At the r2SCAN with HSE06 band edges level, a F-for-O substitution in monoclinic HfGe2O6 (space group C2/c) (8f site at (0.13, 0.49, 0.95), most favorable growth conditions for the defect) (remark: further charges may be stable) shows an E_f(q = +1, EF = E_VBM) of -2.71 eV, an E_f(q = 0, EF = E_VBM) of 2.20 eV and an E_f(q = -1, EF = E_VBM) of 5.26 eV. At the r2SCAN with HSE06 band edges level, a Cl-for-O substitution in orthorhombic strontium metaborate (SrB2O4) (space group Pbcn) (8d site (0.09, 0.24, 0.59), growth conditions most favorable to the defect) shows an E_f(q = 0, EF = E_VBM) of 4.20 eV and an E_f(q = -1, EF = E_VBM) of 8.37 eV. At the r2SCAN with HSE06 band edges level, a Li-for-Mg substitution in tetragonal Mg2CdZnS4 (space group I-42m) (defect formation energy minimized over growth conditions) shows an E_f(q = +1, EF = E_VBM) of 0.67 eV, an E_f(q = 0, EF = E_VBM) of 1.12 eV and an E_f(q = -1, EF = E_VBM) of 1.99 eV. At the r2SCAN with HSE06 band edges level, a vanadium-for-Be substitution in tetragonal Be2TeS (space group I-42d) (defect formation energy minimized over growth conditions) (remark: further charges may be stable) shows an E_f(q = +2, EF = E_VBM) of 0.60 eV, an E_f(q = +1, EF = E_VBM) of 0.17 eV, an E_f(q = 0, EF = E_VBM) of 1.30 eV, an E_f(q = -1, EF = E_VBM) of 4.23 eV and an E_f(q = -2, EF = E_VBM) of 7.86 eV.